{"formula": "amorphous Si0.58Ta0.28Y0.14OxNy (N/(N+O) = 0.36)", "xc": "DFT (r2SCAN)", "remark": "a learned potential made the glass", "calculated gap with tail states [eV]": 2.72}
{"formula": "amorphous Si0.75Sr0.19Ti0.06O1.81", "xc": "hybrid DFT (HSE06)", "remark": "a learned potential made the glass", "calculated gap with tail states [eV]": 4.613}
{"formula": "amorphous Si65Mg35 oxide", "xc": "hybrid DFT (HSE06)", "remark": "a learned potential made the glass", "calculated gap with tail states [eV]": 5.500}
{"formula": "amorphous Si0.93Mg0.07OxNy (N/(N+O) = 0.18)", "xc": "hybrid DFT (HSE06)", "remark": "a learned potential made the glass", "calculated gap with tail states [eV]": 4.988}
{"formula": "amorphous Si0.91Y0.09O1.955", "xc": "DFT (r2SCAN)", "remark": "a learned potential made the glass", "calculated gap with tail states [eV]": 5.045}